First-principles data

CsGaH4(100) surface [Pnma, no. 62], 14.8 Å film
functional: DFT (r2SCAN)
conduction band minimum below the vacuum level: 1.18 eV

rock-salt NaCl(001) surface [Fm-3m, no. 225], 11.2 Å film
functional: HSE06@PBE
conduction band minimum below the vacuum level: 1.35 eV
lab value: NaCl (Fm-3m): surface electron affinity 0.5 eV (single crystal, from Ag vacuum threshold minus Ag contact barrier, internal photoemission threshold)

U2SbN2(101) surface [I4/mmm, no. 139], 7.3 Å film
functional: HISS
remark: doubtful
conduction band minimum below the vacuum level: 2.01 eV

BaCu2HfSe4(010) surface [I222, no. 23], 11.5 Å film
functional: DFT (r2SCAN)
conduction band minimum below the vacuum level: 3.89 eV

strontium zirconium selenide(101) surface [Pnma, no. 62], Se-terminated, with Sr beneath, from the bulk band edges
functional: hybrid DFT (HSE06)
conduction band minimum below the vacuum level: 4.76 eV

LiEu2(CN2)Br3(100) surface [Fd-3m, no. 227], terminated by half a layer of Br, with Br beneath, from the bulk band edges
functional: hybrid DFT (HSE06)
conduction band minimum below the vacuum level: 1.99 eV

Ca2Fe3O8(-111) surface [P-1, no. 2], O-terminated, with O and O beneath, from the bulk band edges
functional: r²SCAN+U
conduction band minimum below the vacuum level: 5.57 eV

Ca2GeO4 [Pnma], (100) surface, ending in Ca over 2 O, from the bulk band edges
functional: DFT (r2SCAN)
conduction band minimum below the vacuum level: 0.56 eV

Ba2Ca(HPO4)2(H2PO4)2 [P21/c], (011) surface, ending in BaHO2 over HO, from the bulk band edges
functional: DFT (r2SCAN)
conduction band minimum below the vacuum level: 0.80 eV

hexagonal nickel monoselenide(10-10) surface [P63/mmc, no. 194], Se-terminated, with 2 Ni beneath, from the bulk band edges
functional: hybrid DFT (HSE06)
conduction band minimum below the vacuum level: 4.66 eV

silver(II) fluorosulfate(100) surface [P21/c, no. 14], O-terminated, with SO beneath, from the bulk band edges
functional: DFT (r2SCAN)
conduction band minimum below the vacuum level: 7.90 eV

CuGaGeTe4(101) surface [I-4, no. 82], Te-terminated, with Cu beneath, from the bulk band edges
functional: r²SCAN+rVV10
conduction band minimum below the vacuum level: 4.91 eV